| crystal | space group | functional | remark | result |
|---|---|---|---|---|
| orthorhombic tridymite (SiO2) | C2221 | DFT (PBEsol) | - | unit-cell volume (Z = 8) 366.1 Å³; volume per atom 15.25 Å³ |
| Nb2Te | P4/nmm | r²SCAN+D4 | - | unit cell volume (Z = 2) 130.8 Å³ |
| monoclinic TaNb2P3 | C2/m, no. 12 | DFT (PBEsol) | - | unit cell volume (Z = 4) 377.7 Å³ |
| orthorhombic Cr2Mn3Fe | Amm2, no. 38 | DFT (PBE) | - | unit-cell volume (Z = 4) 268.8 Å³ |
| rhombohedral ZrAgTeSe | R3m, no. 160 | DFT (PBEsol) | - | unit cell volume (hexagonal axes, 12 atoms) 273.6 Å³ |
| orthorhombic Pt5Cu7 | Cmmm, no. 65 | DFT (PBEsol) | - | conventional cell volume (Z = 2) 313.9 Å³ |
| trigonal Sn2GeSe3 | P3m1, no. 156 | DFT (LDA) | - | cell volume V (6 atoms) 145.5 Å³; volume per atom 24.25 Å³ |
| cubic Ba2FeSbO6 | Fm-3m, no. 225 | r²SCAN-L | not the ground state | cell volume (Z = 4) 536.8 Å³; volume per atom 13.42 Å³ |
| orthorhombic NbNi3Au2 | Cmmm, no. 65 | DFT (r2SCAN) | - | cell volume V 166.6 Å³; number of formula units Z 2; volume per atom 13.88 Å³ |
| cubic IrIn2 | Fm-3m, no. 225 | DFT (LDA) | - | volume of the conventional unit cell (Z = 4) 244.7 Å³; volume per atom 20.39 Å³ |
| NaNb3Se6 | P-62m | r²SCAN+rVV10 | - | conventional cell volume (10 atoms) 239.8 Å³ |
| triclinic Zn2SnO3(CO3) | P-1, no. 2 | r²SCAN+rVV10 | - | conventional cell volume (Z = 8) 868.0 Å³; volume per atom 10.85 Å³ |
| cubic HgTe | F-43m, no. 216 | DFT (r2SCAN) | - | volume of the unit cell (8 atoms) 284.1 Å³ |
| monoclinic Na2CuFeO4 | C2/m, no. 12 | PBE+U | - | unit cell volume 345.9 Å³; number of formula units Z 4; volume per atom 10.81 Å³ |
| tetragonal GaInPAs | I-4m2, no. 119 | MACE-MPA-0 (machine-learned potential) | - | cell volume (32 atoms) 805.9 Å³ |
| monoclinic Ta2Nb5N7 | C2/m, no. 12 | MACE-MPA-0 (machine-learned potential) | - | volume of the unit cell 314.3 Å³; number of formula units Z 2; volume per atom 11.23 Å³ |
| orthorhombic Ga5P3As2 | Imm2, no. 44 | PET-OMAD-S (machine-learned potential) | - | cell volume V 421.9 Å³; number of formula units Z 2; volume per atom 21.09 Å³ |
| orthorhombic SbInO3 | Pnma, no. 62 | hybrid DFT (HSE06) | - | unit cell volume (Z = 4) 268.2 Å³ |
| hexagonal WSi2 | P6222, no. 180 | hybrid DFT (HSE06) | - | unit cell volume (9 atoms) 119.6 Å³ |
| tetragonal CaIrMnSi2 | I-4m2, no. 119 | DFT (PBEsol) | - | unit cell volume 160.7 Å³; number of formula units Z 2 |
| hexagonal BaP2 | P6/mmm, no. 191 | DFT (PBE) | - | conventional cell volume 74.39 Å³; number of atoms in the cell 3 |
| orthorhombic TlTaS3 | Pnma, no. 62 | SCAN | - | unit-cell volume 471.8 Å³; number of formula units Z 4; volume per atom 23.59 Å³ |
| orthorhombic Hf3TiO8 | C222, no. 21 | DFT (PBEsol) | - | unit cell volume 315.8 Å³; number of formula units Z 2; volume per atom 13.16 Å³ |
| orthorhombic TaAu2 | Immm, no. 71 | DFT (r2SCAN) | - | volume of the unit cell 103.0 Å³; number of atoms in the cell 6; volume per atom 17.17 Å³ |